Formula & Symmetry & Method & Result \\
\hline
NbTaMo₂ & Cmmm & PBEsol & cell volume V 130.6 Å³; number of formula units Z 2 \\
C6H16I2N2Pd & C2/c & r²SCAN+rVV10 & cell volume V 1150 Å³; number of atoms in the cell 108 \\